Simulation summary

Q: What does r²SCAN give for MnGa2O2F4 (P4_2/mnm)?
A: The V/N is 11.1 A^3/atom.

Q: What does HSE give for Ti2Pt3 (C2/m)?
A: The V/N is 15.3 A^3/atom.

Q: What does r²SCAN give for Sr4PI5 (C2/m)?
A: The V/N is 41.7 A^3/atom.

Task: estimate the r2SCAN+D3(BJ) result for ZrSeTe (P-3m1).
Answer: V/N 28.3 A^3/atom